crystal	space group	method	remark	result
Co(VO)2(PO4)2	P21/c	r2SCAN+U	-	elastic stiffness C46 3.3 GPa
Rb2NaGaSb2	Ibam, #72	r2SCAN+rVV10	-	elastic stiffness C44 7.1 GPa; elastic stiffness C55 17.3 GPa; elastic stiffness C66 8.7 GPa
BaC2	C2/c, #15	DFT (r2SCAN)	-	elastic stiffness C44 30.6 GPa; elastic stiffness C55 8.7 GPa; elastic stiffness C66 9.2 GPa; elastic stiffness C15 4.2 GPa; elastic stiffness C25 3.4 GPa; elastic stiffness C35 3.7 GPa
layered LiFeO2	R-3m	r2SCAN+U	-	elastic stiffness C11 318 GPa; elastic stiffness C12 92.0 GPa; elastic stiffness C13 46.5 GPa; elastic stiffness C33 210 GPa; elastic stiffness C44 52.7 GPa; elastic stiffness C14 -22.6 GPa
Mg5MnRh6	Cmmm, #65	DFT (r2SCAN)	-	elastic stiffness C11 241 GPa; elastic stiffness C12 66.5 GPa; elastic stiffness C13 97.5 GPa; elastic stiffness C22 241 GPa; elastic stiffness C23 97.9 GPa; elastic stiffness C33 208 GPa
Mg2CuZn	Cmcm	DFT (r2SCAN)	-	elastic stiffness C11 127 GPa; elastic stiffness C12 37.3 GPa; elastic stiffness C13 29.3 GPa; elastic stiffness C22 140 GPa; elastic stiffness C23 28.5 GPa; elastic stiffness C33 153 GPa
CoPdO3	R-3, #148	r2SCAN+U	-	elastic stiffness C15 -16.1 GPa
Zn2Sn	Imm2	DFT (r2SCAN)	-	elastic stiffness C11 107 GPa; elastic stiffness C12 49.6 GPa; elastic stiffness C13 40.2 GPa; elastic stiffness C22 115 GPa; elastic stiffness C23 47.0 GPa; elastic stiffness C33 94.5 GPa
SrRuAl11	C2/m, #12	DFT (r2SCAN)	-	elastic stiffness C46 -5.3 GPa
BaPdPtAs2	I4/mmm, #139	DFT (r2SCAN)	-	elastic stiffness C11 141 GPa; elastic stiffness C12 71.9 GPa; elastic stiffness C13 66.6 GPa; elastic stiffness C33 156 GPa; elastic stiffness C44 44.3 GPa; elastic stiffness C66 39.4 GPa
Cu2PdF6	C2/c, #15	DFT (r2SCAN)	-	elastic stiffness C44 9.3 GPa; elastic stiffness C55 13.0 GPa; elastic stiffness C66 34.0 GPa; elastic stiffness C15 20.6 GPa; elastic stiffness C25 10.6 GPa; elastic stiffness C35 11.7 GPa
Ag6AuF12	P-1	DFT (r2SCAN)	-	elastic stiffness C44 6.5 GPa; elastic stiffness C55 16.5 GPa; elastic stiffness C66 7.7 GPa; elastic stiffness C14 1.4 GPa; elastic stiffness C15 10.6 GPa; elastic stiffness C16 3.1 GPa
CuH10C10P2O2I	C2, #5	r2SCAN+rVV10 and r2SCAN	-	elastic stiffness C44 3.4 GPa; elastic stiffness C55 4.5 GPa; elastic stiffness C66 8.8 GPa; elastic stiffness C15 -4.8 GPa; elastic stiffness C25 -1.1 GPa; elastic stiffness C35 -0.7 GPa
K3Sc(PO4)2	P-3	DFT (r2SCAN)	-	elastic stiffness C15 7.5 GPa
NpMn2Si2	I4/mmm	DFT (r2SCAN)	-	elastic stiffness C11 161 GPa; elastic stiffness C12 48.5 GPa; elastic stiffness C13 44.7 GPa; elastic stiffness C33 180 GPa; elastic stiffness C44 91.7 GPa; elastic stiffness C66 88.4 GPa
CoSe2	C2/m	DFT (r2SCAN)	-	elastic stiffness C46 -5.9 GPa
WCo2Rh	Cmcm, #63	DFT (r2SCAN)	-	elastic stiffness C11 413 GPa; elastic stiffness C12 207 GPa; elastic stiffness C13 169 GPa; elastic stiffness C22 460 GPa; elastic stiffness C23 128 GPa; elastic stiffness C33 490 GPa
ScNi9Sb2	P4/mmm	DFT (r2SCAN)	-	elastic stiffness C11 278 GPa; elastic stiffness C12 123 GPa; elastic stiffness C13 140 GPa; elastic stiffness C33 255 GPa; elastic stiffness C44 102 GPa; elastic stiffness C66 85.8 GPa
Mn2WSi	P4/mmm, #123	DFT (r2SCAN)	-	elastic stiffness C11 488 GPa; elastic stiffness C12 201 GPa; elastic stiffness C13 182 GPa; elastic stiffness C33 518 GPa; elastic stiffness C44 166 GPa; elastic stiffness C66 173 GPa
KMnP4O12	C2/m	r2SCAN+U	elastically unstable	elastic stiffness C11 106 GPa; elastic stiffness C12 9.6 GPa; elastic stiffness C13 29.3 GPa; elastic stiffness C22 101 GPa; elastic stiffness C23 27.4 GPa; elastic stiffness C33 74.6 GPa
FeTaO4	P2/c, #13	r2SCAN+U	-	elastic stiffness C44 88.0 GPa; elastic stiffness C55 115 GPa; elastic stiffness C66 85.4 GPa; elastic stiffness C15 -11.3 GPa; elastic stiffness C25 -16.0 GPa; elastic stiffness C35 -24.3 GPa
Ti3TaFe2	P4/mmm, #123	DFT (r2SCAN)	-	elastic stiffness C11 224 GPa; elastic stiffness C12 29.3 GPa; elastic stiffness C13 82.9 GPa; elastic stiffness C33 236 GPa; elastic stiffness C44 79.1 GPa; elastic stiffness C66 45.7 GPa
K3AuO	Pm-3m, #221	r2SCAN+rVV10	-	elastic stiffness C11 53.1 GPa; elastic stiffness C12 8.8 GPa; elastic stiffness C44 9.8 GPa
Mg2Rh3Si	Cmmm, #65	DFT (r2SCAN)	-	elastic stiffness C44 88.1 GPa; elastic stiffness C55 83.7 GPa; elastic stiffness C66 100 GPa